Simulation summary

[PBEsol+DMFT] VHf3S4Te4 (P3m1), shear strain of +1.2% between the [11-20] and [0001] directions: electronic heat capacity coefficient γ = 20.42 mJ/(mol K²)
[PBEsol+DMFT] Ir2CoPdSi2 (P3m1), (0001)-plane biaxial strain: -3%: electronic heat capacity coefficient γ = 40.446 mJ/(mol K²)